crystal	symmetry	theory	result
C₁₁H₉BrCl₂O₂	P1̄, #2	HSE06	theoretical least direct gap 3.56 eV; theoretical band gap with spin-orbit coupling 3.51 eV
Ge₃As₂P	C2/m, #12	r²SCAN+rVV10	theoretical least direct gap 0.75 eV
C₁₅H₁₈ClIN₂O₂Pt	P1̄, #2	r²SCAN+rVV10	theoretical least direct gap 2.17 eV; theoretical band gap with spin-orbit coupling 1.99 eV
MnVSbO₆	Pbcn, #60	r²SCAN+U	theoretical least direct gap 1.49 eV; theoretical band gap with spin-orbit coupling 1.22 eV